Simulation summary

With r2SCAN+rVV10, we obtain for non-crystalline Ag11S29Se60 (remark: a learned potential made the glass) a harmonic lattice specific heat CV at 500 K of 0.355 J g⁻¹ K⁻¹ and a harmonic lattice specific heat CV at 600 K of 0.357 J g⁻¹ K⁻¹.
With r2SCAN+rVV10, we obtain for amorphous Bi44Te56 oxide (remark: a learned potential made the glass) a harmonic lattice specific heat CV at 100 K of 0.157 J g⁻¹ K⁻¹, a harmonic lattice specific heat CV at 150 K of 0.209 J g⁻¹ K⁻¹, a harmonic lattice specific heat CV at 200 K of 0.246 J g⁻¹ K⁻¹, a harmonic lattice specific heat CV at 250 K of 0.273 J g⁻¹ K⁻¹, a harmonic lattice specific heat CV at 300 K of 0.293 J g⁻¹ K⁻¹ and a harmonic lattice specific heat CV at 400 K of 0.317 J g⁻¹ K⁻¹.